First-principles data

tetragonal CsAcW2O7 (P4/mmm) by r²SCAN+U => electron effective mass 2.00 m0
Ni4CoFeS8 (F-43m) by DFT (r2SCAN) => lightness (L*) 75, color coordinate a* -3, colour coordinate b* 5, CIELAB chroma 5
orthorhombic CuSbF7 (Imma) by DFT (r2SCAN) => net magnetic moment μ 0.00 Bohr magnetons per atom
rhombohedral La2RhPt6B (R-3m) by DFT (r2SCAN) => formation energy -0.83 eV/atom
rhombohedral TlGdS2 (R-3m) by r²SCAN+rVV10 => convex hull distance ΔE_hull 0.0 meV atom⁻¹, E_coh per atom 4.89 eV/atom, volumetric mass density 6.72 g/cm³, DFT+SOC formation energy -1.654 eV/atom
ML Bi2Se3 contacted by Hf(0001) by r²SCAN+rVV10 (remark: the sheet didn't stay whole) => work of adhesion W_adh for rigid separation 5.32 J/m², interfacial spacing 1.96 Å, work function Φ of the contact 4.60 eV, ΔE_vac on adding the sheet 0.223 eV
tetragonal EuZnSbF (P4/nmm) by DFT (r2SCAN) => single-axis rms displacement u_rms (Eu, 0 K) 0.040 Å, single-axis rms displacement u_rms (Zn, 0 K) 0.052 Å, single-axis rms displacement u_rms (Sb, 0 K) 0.040 Å, single-axis rms displacement u_rms (F, 0 K) 0.066 Å
monoclinic C10H16FeN6O2 (Cc) by r²SCAN+rVV10 => computed energy gap 2.36 eV
orthorhombic Mn2Co3Si (Cmmm), under biaxial strain of -1.5% in the (001) plane by DFT (PBEsol) => longest center-to-vertex distance in the Mn coordination polyhedron 2.829 Å, strain perpendicular to the (001) plane 1.710 %
perovskite YScO3(110) covered by rhombohedral Ga2O3(01-12) by r²SCAN+rVV10 with HSE06 band edges => Ev(film) - Ev(substrate) -0.94 eV, Ec(film) - Ec(substrate) -2.61 eV
TaWS4 (R3m), Bi substituting for S (site 4 of 4), 1 in 16 by rev-vdW-DF2 => D(E) averaged from about 0.4 eV below to about 0.4 eV above EF 0.274 states/eV per atom
monoclinic BaCaVO(PO4)2 (P2_1/c) by r²SCAN+U => convex hull distance ΔE_hull 0.0 meV atom⁻¹, volumetric mass density 3.95 g/cm³